CsCuO in Cmcm, no. 63 | r2SCAN+rVV10 | elastic stiffness constant C44: 5.5 GPa | elastic stiffness constant C55: 4.8 GPa | elastic stiffness constant C66: 6.0 GPa
Cs3ScSb2 in Ibam, no. 72 | r2SCAN+rVV10 | m*_DOS (electrons): 0.73 m_e | effective conduction band density of states (300 K): 1.6e+19 per cm³ | gap to the next-higher conduction band: 0.26 eV | effective mass of a hole (m*h): 0.69 m_e | hole DOS effective mass: 1.1 m_e | 300 K effective density of valence-band states NV: 3e+19 per cm³
Pb3S2Se in C2/c, -1.6% biaxial strain in the (001) plane | HSE06 | theoretical Eg (direct): 0.766 eV | strain energy: 3.713 meV atom⁻¹ | mean in-plane stress σ∥ (positive = tensile): -1.369 GPa
Zn2MnPd2O8 in C2/m, no. 12, for T = 600 K | r2SCAN | κ_lat (a axis): 3.4 W/m·K | lattice thermal conductivity along the b axis: 6.9 W/m·K | κph ∥ c: 6.5 W/m·K
K2ZrAs2S6 in P-3, no. 147 | r2SCAN+rVV10 | Bader partial charge averaged over K sites: 0.83 e | Bader partial charge averaged over Zr sites: 2.22 e | Bader partial charge averaged over As sites: 0.85 e | Bader partial charge averaged over S sites: -0.93 e
non-crystalline indium zinc oxide (Zn/(In+Zn) = 0.32) | r2SCAN with HSE06's shift (remark: a learned potential made the glass) | refractive index at 633 nm: 2.158
KC6O3NH2Cl2 in P-1, electrons | r2SCAN+SOC (remark: The undoped crystal's own electrons and holes change the coefficient by 10 μV/K or more up to 10¹⁸ per cm³ at 900 K, and the second set's often at heavier doping and lower temperature too. Those values hang on the gap, and on giving electrons and holes the same relaxation time. r2SCAN usually makes a gap too narrow. HSE06 gives these bands a gap of 2.19 eV; The electrons are so heavy that they may hop rather than move in bands, which the calculation assumes) | largest ratio of power factor to scattering time at 300 K: 2.9 ×10¹⁰ W/(m K² s) | largest ratio of power factor to scattering time at 600 K: 2.5 ×10¹⁰ W/(m K² s) | largest ratio of power factor to scattering time at 900 K: 1.9 ×10¹⁰ W/(m K² s)
CeRu2P2 in I4/mmm, no. 139 | r2SCAN | Re εr at 633 nm wavelength: 4.8 | imaginary dielectric function ε2(633 nm): 20
Rb3ScPu2Te6 in C2/m, no. 12 | r2SCAN+rVV10 shifted to the HSE06 gap | theoretical absorption edge offset above Eg: 0.37 eV | optical absorption edge at 10 μm⁻¹ (direct transitions only): 2.98 eV | optical absorption coefficient for vertical transitions at a wavelength of 589 nm: 0.29 per μm | maximum theoretical PV efficiency for a 0.5-micrometer-thick absorber (direct absorption only): 14.2 %
Sc2S3 in C2/m, self-trapped hole | r2SCAN (remark: no self-trapped carrier was found) | self-trapping energy EST: 0.00 eV
La2W2O9 in P-1, (100) surface, ending in half a plane of O over half a plane of O and O, from the bulk band edges | r2SCAN | surface electron affinity χ: 3.96 eV
Ca2Ga5Ge in Cmcm | r2SCAN | EFG Vzz (Ge): -7.36 ×10²¹ V/m² | germanium electric field gradient (EFG) asymmetry parameter: 0.26 | unsigned quadrupole coupling constant (QCC) of Ge: 34.9 MHz | highest Ge NQR frequency: 5.78 MHz
Ag2BeSnSe4 in I-42m, no. 121, positive charge carriers (holes) | HSE06+SOC | peak thermoelectric power factor per relaxation time at 300 K for a thermopower magnitude of 100 μV/K or more: 12 ×10¹⁰ W/(m K² s)
non-crystalline Hf-Zr-O (cation ratio Hf:Zr = 83:17) | r2SCAN+rVV10 (remark: a learned potential made the glass) | volumetric mass density: 8.784 g/cm3 | elastic modulus (E): 148.581 GPa | average cation coordination number: 6.510 | mean bond length: 2.108 angstrom | per-atom formation energy: -3.711 eV per atom
LaMg3(100) [Fm-3m]/Po(100) [Pm-3m] stack | r2SCAN+rVV10 | work of separation per unit area: 1.99 J/m^2 | d_min (film–substrate): 2.92 angstrom | ΔΦ (film relative to the substrate): -1.55 eV
Ni14PdPt in Amm2, no. 38 | r2SCAN+SOC | μ₀H_K: 1.8 T | magnetic hardness parameter: 1.10 | theoretical (BH)_max: 107 kJ/m³ | total spin magnetisation (μ₀M_spin): 0.73 T
MgMnTe2 in P-4m2 | PBEsol (remark: not the ground state) | lattice parameter along the a axis: 4.494 angstrom | c lattice constant: 6.303 angstrom | ρ_calc: 4.362 g/cm3 | average distance from each atom to its closest neighbor: 2.724 angstrom | average distance between Te and its 4 nearest neighbours: 2.745 angstrom
CaAgAs in P6_3mc, no. 186 | r2SCAN shifted to the HSE06 gap | long-wavelength refractive index: 3.60 | ε∞: 12.9 | refractive index at 589 nm: 4.15 | long-wavelength refractive-index anisotropy: 0.500 | birefringence at 589 nm: 0.081 | optical absorption edge at 1 μm⁻¹ (direct transitions only): 0.56 eV
CsLiMgPo2 in I-4m2, no. 119 | r2SCAN+rVV10 | ΔHf: -1.07 eV per atom
YOF(01-12) [R-3m]/LiI(110) [Fm-3m] stack, lattice match 3 | r2SCAN+rVV10 | work of separation per unit area: 0.521 J/m^2 | d_min (film–substrate): 1.78 angstrom | interfacial dipole shift: -0.853 eV
Hf3Zr4Co2 in C2/m, no. 12 | r2SCAN | volume-normalised absorption cross-section of a small spherical particle in water over 400–700 nm: 14 μm²/μm³ | volume-normalised absorption cross-section of a small spherical particle in water over 700–1350 nm: 4.9 μm²/μm³
CsNaBr2 in P4/nmm, no. 129, (001)-plane biaxial strain: +0.75% | PBEsol (remark: doubtful) | harmonic average of the effective mass of holes over crystal directions: 1.286 m_e
Co4AlGe3 (10-11) in R3, no. 146 | r2SCAN | surface energy σ: 1.49 J/m^2
delafossite EuCuO2 (10-11), terminated by half a layer of O, with Cu beneath | r2SCAN | work function Φ: 5.41 eV
GaO in Imm2 | r2SCAN+rVV10 | ρ_calc: 4.72 g/cm3 | E_compound − E_competing phases: 45 meV atom⁻¹ | atomisation energy per atom: 4.69 eV per atom
IrZnGe2 in Cmcm | r2SCAN | Re εr at 633 nm wavelength: 10 | imaginary dielectric function ε2(633 nm): 19
β-antimony trioxide, fluorine-for-oxygen substitution, Wyckoff site 4c, atomic coordinates 0.25, 0.25, 0.52 | DD-RSH-CAM | (+/-) CTL above the VBM: 3.06 eV | (+/-) CTL below the CBM: 0.79 eV
AuSb2As2 in C2/m | r2SCAN+rVV10 | EFG Vzz (Sb): -2.62 ×10²¹ V/m² | antimony electric field gradient (EFG) asymmetry parameter: 0.89 | unsigned quadrupole coupling constant (QCC) of Sb: 34.5 MHz | highest Sb NQR frequency: 9.28 MHz | EFG Vzz (As): 4.46 ×10²¹ V/m² | arsenic electric field gradient (EFG) asymmetry parameter: 0.11
CoSbSe in P2_13, no. 198 | r2SCAN | m*_DOS (electrons): 4.5 m_e | effective conduction band density of states (300 K): 2.4e+20 per cm³ | gap to the next-higher conduction band: 0.00 eV | effective mass of a hole (m*h): 0.54 m_e | hole DOS effective mass: 2.8 m_e | 300 K effective density of valence-band states NV: 1.2e+20 per cm³
CaGeO3 in I41/a | r2SCAN | MFP below which phonons contribute 50% of κ_lat at 300 K (r²SCAN, BTE): 48.3 nm | r2SCAN BTE 4ph share of heat-carrying phonon scattering at T = 300 K: 4.3 %
MoMnCo in Imma, no. 74 | r2SCAN (remark: metallic, and in good metals electrons carry most of the heat) | bulk modulus divided by modulus of rigidity: 1.48 | vl: 6.67 km/s | transverse sound velocity: 3.98 km/s | average sound velocity: 4.40 km/s | Debye temperature TD: 564 K | minimum lattice thermal conductivity: 1.5 W/m·K
Al(110) [Fm-3m]/TlSbTe2(10-14) [R-3m] stack | r2SCAN+rVV10 | d_min (film–substrate): 2.72 angstrom | interfacial dipole shift: 0.171 eV